{"compound": "HfO2-Al2O3-ZrO2-TiO2 glass (17.7 mol% ZrO2, 10.5 mol% Al2O3 and 5.5 mol% TiO2, balance HfO2)", "method": "r2SCAN+rVV10", "remark": "a learned potential made the glass", "mean Z*_Al [e]": 3.02, "mean Z*_Hf [e]": 4.95, "mean Z*_O [e]": -2.40, "mean Z*_Ti [e]": 4.58, "mean Z*_Zr [e]": 5.00}
{"compound": "SiO2-B2O3-MgO glass (20.5 mol% B2O3 and 16.9 mol% MgO, balance SiO2)", "method": "r2SCAN+rVV10", "remark": "a learned potential made the glass", "mean Z*_B [e]": 2.20, "mean Z*_Mg [e]": 2.00, "mean Z*_O [e]": -1.60, "mean Z*_Si [e]": 3.24}
{"compound": "amorphous Si81Sr19 oxynitride with 38% N", "method": "r2SCAN+rVV10", "remark": "a learned potential made the glass", "mean Z*_N [e]": -2.17, "mean Z*_O [e]": -1.87, "mean Z*_Si [e]": 3.15, "mean Z*_Sr [e]": 2.48}
{"compound": "amorphous Ti38Zr28Y21Lu13 oxide", "method": "r2SCAN+rVV10", "remark": "a learned potential made the glass", "mean Z*_Lu [e]": 3.93, "mean Z*_O [e]": -2.53, "mean Z*_Ti [e]": 4.79, "mean Z*_Y [e]": 4.06, "mean Z*_Zr [e]": 5.15}
{"compound": "HfO2-Lu2O3-La2O3-SiO2 glass (19 mol% Lu2O3, 10.1 mol% SiO2 and 7.6 mol% La2O3, balance HfO2)", "method": "r2SCAN+rVV10", "remark": "a learned potential made the glass", "mean Z*_Hf [e]": 4.83, "mean Z*_La [e]": 4.17, "mean Z*_Lu [e]": 3.71, "mean Z*_O [e]": -2.40, "mean Z*_Si [e]": 3.39}
{"compound": "ZnO-Ga2O3-SiO2 glass (19 mol% Ga2O3 and 11.9 mol% SiO2, balance ZnO)", "method": "r2SCAN+rVV10", "remark": "a learned potential made the glass", "mean Z*_Ga [e]": 2.84, "mean Z*_O [e]": -1.94, "mean Z*_Si [e]": 3.22, "mean Z*_Zn [e]": 2.09}
{"compound": "Si0.74Mg0.18La0.08O1.14N0.42 glass", "method": "r2SCAN+rVV10", "remark": "a learned potential made the glass", "mean Z*_La [e]": 3.91, "mean Z*_Mg [e]": 2.09, "mean Z*_N [e]": -2.16, "mean Z*_O [e]": -1.85, "mean Z*_Si [e]": 3.18}
{"compound": "Se41Ge32Sb27 glass", "method": "r2SCAN+rVV10", "remark": "a learned potential made the glass", "mean Z*_Ge [e]": 1.85, "mean Z*_Sb [e]": 1.12, "mean Z*_Se [e]": -2.16}
{"compound": "Ta2O5-HfO2-SiO2 glass (27.9 mol% HfO2 and 8.2 mol% SiO2, balance Ta2O5)", "method": "r2SCAN+rVV10", "remark": "a learned potential made the glass", "mean Z*_Hf [e]": 5.42, "mean Z*_O [e]": -2.45, "mean Z*_Si [e]": 4.01, "mean Z*_Ta [e]": 6.07}
{"compound": "As38Se36Ge26 glass", "method": "r2SCAN+rVV10", "remark": "a learned potential made the glass", "mean Z*_As [e]": 0.07, "mean Z*_Ge [e]": 2.06, "mean Z*_Se [e]": -1.59}
{"compound": "Te36Ge27Se27S10 glass", "method": "r2SCAN+rVV10", "remark": "a learned potential made the glass", "mean Z*_Ge [e]": 2.45, "mean Z*_S [e]": -1.89, "mean Z*_Se [e]": -1.51, "mean Z*_Te [e]": -0.23}
{"compound": "Te65As28Se7 glass", "method": "r2SCAN+rVV10", "remark": "a learned potential made the glass", "mean Z*_As [e]": 1.13, "mean Z*_Se [e]": -1.49, "mean Z*_Te [e]": -0.27}
{"compound": "ZrO2-Ta2O5-GeO2 glass (19.2 mol% GeO2 and 13 mol% Ta2O5, balance ZrO2)", "method": "r2SCAN+rVV10", "remark": "a learned potential made the glass", "mean Z*_Ge [e]": 3.85, "mean Z*_O [e]": -2.42, "mean Z*_Ta [e]": 5.78, "mean Z*_Zr [e]": 5.22}
{"compound": "Al2O3-TiO2-HfO2 glass (27.4 mol% Al2O3 and 26.8 mol% HfO2, balance TiO2)", "method": "r2SCAN+rVV10", "remark": "a learned potential made the glass", "mean Z*_Al [e]": 3.10, "mean Z*_Hf [e]": 5.03, "mean Z*_O [e]": -2.27, "mean Z*_Ti [e]": 4.70}
{"compound": "WO3-doped HfO2 glass (17 mol% WO3)", "method": "r2SCAN+rVV10", "remark": "a learned potential made the glass", "mean Z*_Hf [e]": 5.03, "mean Z*_O [e]": -2.37, "mean Z*_W [e]": 5.88}
{"compound": "La2O3-PbO glass (33.3 mol% La2O3, balance PbO)", "method": "r2SCAN+rVV10", "remark": "a learned potential made the glass; the cells have voids", "mean Z*_La [e]": 4.16, "mean Z*_O [e]": -2.67, "mean Z*_Pb [e]": 2.54}
{"compound": "glassy Si–Al–Zr–O–N (22.5 at.% Si, 11.7 at.% Al, 4.7 at.% Zr, 39.8 at.% O and 21.4 at.% N)", "method": "r2SCAN+rVV10", "remark": "a learned potential made the glass", "mean Z*_Al [e]": 2.84, "mean Z*_N [e]": -2.33, "mean Z*_O [e]": -1.98, "mean Z*_Si [e]": 3.26, "mean Z*_Zr [e]": 4.51}
{"compound": "Sb56S36Ge8 glass", "method": "r2SCAN+rVV10", "remark": "a learned potential made the glass", "mean Z*_Ge [e]": 2.22, "mean Z*_S [e]": -2.36, "mean Z*_Sb [e]": 1.21}
{"compound": "Ta2O5-Y2O3-TiO2 glass (29.5 mol% Y2O3 and 9.5 mol% TiO2, balance Ta2O5)", "method": "r2SCAN+rVV10", "remark": "a learned potential made the glass", "mean Z*_O [e]": -2.38, "mean Z*_Ta [e]": 5.71, "mean Z*_Ti [e]": 4.63, "mean Z*_Y [e]": 4.08}
{"compound": "S52Ge28Se20 glass", "method": "r2SCAN+rVV10", "remark": "a learned potential made the glass", "mean Z*_Ge [e]": 2.46, "mean Z*_S [e]": -1.09, "mean Z*_Se [e]": -0.61}
{"compound": "(PbO)0.75(Ga2O3)0.25 glass", "method": "r2SCAN+rVV10", "remark": "a learned potential made the glass", "mean Z*_Ga [e]": 2.85, "mean Z*_O [e]": -2.33, "mean Z*_Pb [e]": 2.75}
{"compound": "Al2O3-GeO2-SiO2 glass (37.9 mol% Al2O3 and 6.9 mol% SiO2, balance GeO2)", "method": "r2SCAN+rVV10", "remark": "a learned potential made the glass", "mean Z*_Al [e]": 2.87, "mean Z*_Ge [e]": 3.37, "mean Z*_O [e]": -1.80, "mean Z*_Si [e]": 3.25}
{"compound": "amorphous Ge23As7Se39S31", "method": "r2SCAN+rVV10", "remark": "a learned potential made the glass", "mean Z*_As [e]": 1.76, "mean Z*_Ge [e]": 2.46, "mean Z*_S [e]": -1.18, "mean Z*_Se [e]": -0.81}
{"compound": "amorphous Si71B29 oxide", "method": "r2SCAN+rVV10", "remark": "a learned potential made the glass; the cells have voids", "mean Z*_B [e]": 2.20, "mean Z*_O [e]": -1.58, "mean Z*_Si [e]": 3.23}
{"compound": "Sn0.58In0.24Ga0.18O1.79 glass", "method": "r2SCAN+rVV10", "remark": "a learned potential made the glass", "mean Z*_Ga [e]": 3.05, "mean Z*_In [e]": 3.37, "mean Z*_O [e]": -2.08, "mean Z*_Sn [e]": 4.04}
{"compound": "amorphous Hf54Si39Al7 oxynitride with 50% N", "method": "r2SCAN+rVV10", "remark": "a learned potential made the glass", "mean Z*_Al [e]": 3.02, "mean Z*_Hf [e]": 4.73, "mean Z*_N [e]": -2.82, "mean Z*_O [e]": -2.39, "mean Z*_Si [e]": 3.39}
{"compound": "Al2O3-HfO2 glass (35.1 mol% Al2O3, balance HfO2)", "method": "r2SCAN+rVV10", "remark": "a learned potential made the glass", "mean Z*_Al [e]": 2.94, "mean Z*_Hf [e]": 4.77, "mean Z*_O [e]": -2.20}
{"compound": "amorphous Hf73Y27 oxide", "method": "r2SCAN+rVV10", "remark": "a learned potential made the glass", "mean Z*_Hf [e]": 4.85, "mean Z*_O [e]": -2.46, "mean Z*_Y [e]": 3.90}
{"compound": "Se50In20S16Ge14 glass", "method": "r2SCAN+rVV10", "remark": "a learned potential made the glass", "mean Z*_Ge [e]": 2.58, "mean Z*_In [e]": 3.04, "mean Z*_S [e]": -1.70, "mean Z*_Se [e]": -1.38}
{"compound": "Zr0.62Hf0.38O1.04N0.64 glass", "method": "r2SCAN+rVV10", "remark": "a learned potential made the glass", "mean Z*_Hf [e]": 4.93, "mean Z*_N [e]": -3.35, "mean Z*_O [e]": -2.76, "mean Z*_Zr [e]": 5.09}
{"compound": "Se44Ge25As17Te14 glass", "method": "r2SCAN+rVV10", "remark": "a learned potential made the glass", "mean Z*_As [e]": 0.85, "mean Z*_Ge [e]": 2.30, "mean Z*_Se [e]": -1.40, "mean Z*_Te [e]": -0.77}
{"compound": "Ta2O5-Bi2O3-TiO2-HfO2 glass (26 mol% TiO2, 15.4 mol% Bi2O3 and 11.4 mol% HfO2, balance Ta2O5)", "method": "r2SCAN+rVV10", "remark": "a learned potential made the glass", "mean Z*_Bi [e]": 4.61, "mean Z*_Hf [e]": 5.28, "mean Z*_O [e]": -2.56, "mean Z*_Ta [e]": 6.20, "mean Z*_Ti [e]": 4.91}